Q: What does SevenNet-l3i5 (machine-learned potential) give for Bi2Si2O7 (C2/m)?
A: The cell volume is 316.9 Å³ and the number of atoms in the cell is 22.

Q: What does PBEsol give for SrMg6Al2 (P4/mmm)?
A: The cell volume (Z = 1) is 216.1 Å³.

Q: What does PBEsol give for Nb6MoW5 (Imm2)?
A: The cell volume is 393.4 Å³ and the number of formula units Z is 2.

Q: What does vdW-DF2 give for Mg8S7Se (P3m1)?
A: The cell volume is 395.7 Å³ and the number of formula units Z is 1.

Task: estimate the r2SCAN+SOC result for ZrCu2Ge2 (Fmmm).
Answer: cell volume 308.1 Å³ and number of atoms in the cell 20

Q: What does r2SCAN give for AlAs?
A: The cell volume is 183.0 Å³ and the number of formula units Z is 4.

Task: estimate the r2SCAN result for Na2Ca(CO3)2 (R-3).
Answer: cell volume (hexagonal axes, 33 atoms) 393.7 Å³ and volume per atom 11.93 Å³

Task: estimate the r2SCAN+rVV10 result for Ge2OF2 (C2/m).
Answer: cell volume (20 atoms) 309.4 Å³ and volume per atom 15.47 Å³

Q: What does PBEsol give for W4TaN5 (P-6m2)?
A: The cell volume (Z = 1) is 101.7 Å³.

Task: estimate the PET-OMAD-S (machine-learned potential) result for ScCu2Zn (Fm-3m).
Answer: cell volume 225.6 Å³ and number of atoms in the cell 16

Q: What does r2SCAN+U give for CuMg20MnO24 (P2/m)?
A: The cell volume is 442.1 Å³ and the number of atoms in the cell is 46.

Task: estimate the HSEsol result for Cs10As2S8ICl3 (Cm).
Answer: cell volume 1935 Å³ and number of formula units Z 2